DFT results

| crystal | space group | system | theory | result | experimental value |
|---|---|---|---|---|---|
| AlPtHfLi | F-43m | - | MACE-MPA-0 (machine-learned potential) | frequency of the lowest Γ-point optical mode (negative values denote imaginary frequencies) 143.9 cm^-1 | - |
| Ta2Ti2N3 | I4/mmm | - | PET-OMat-S (machine-learned potential) | frequency of the lowest Γ-point optical mode (negative values denote imaginary frequencies) 125.1 cm^-1 | - |
| Zn2SrF6 | C2/m | +2.4% biaxial strain in the (001) plane, other dimensions held | PBEsol | frequency of the lowest Γ-point optical mode (negative values denote imaginary frequencies) 72.64 cm^-1; mean clamped-ion dielectric constant 2.254; zero-frequency electronic refractive index (directional average) 1.501 | - |
| In2RbKAs2O | Cm | +0.75% shear strain between [010] and [100] | PET-MAD-S 1.6 (machine-learned potential) | frequency of the lowest Γ-point optical mode (negative values denote imaginary frequencies) 68.26 cm^-1 | - |
| ZrTi4MoN6 | P3m1 | - | PBEsol | frequency of the lowest Γ-point optical mode (negative values denote imaginary frequencies) 105.3 cm^-1 | - |
| Ga2CuV | P4/mmm | - | PET-OMAD-S (machine-learned potential) | frequency of the lowest Γ-point optical mode (negative values denote imaginary frequencies) 144.6 cm^-1 | - |
| Ga5PAs4 | R3m | - | PET-OMAD-S+D3(BJ) (machine-learned potential) | frequency of the lowest Γ-point optical mode (negative values denote imaginary frequencies) 40.88 cm^-1; direction-averaged lattice contribution to the thermal conductivity at room temperature 26.83 W/(m K); lattice thermal conductivity perpendicular to the c axis at room temperature 29.09 W/(m K); mean phonon thermal conductivity κph at room temperature, excluding phonon-isotope scattering 27.25 W/(m K) | GaP0.2As0.8 (alloy, F-43m): thermal conductivity = 0.2 W/(cm K) (polycrystal, 273 K, Te-, Se- or Si-doped, n = 2-4e18 cm-3) |
| Cs2TeI4 | I4/mmm | - | PET-MAD-S 1.6 (machine-learned potential) | frequency of the lowest Γ-point optical mode (negative values denote imaginary frequencies) 10.30 cm^-1 | - |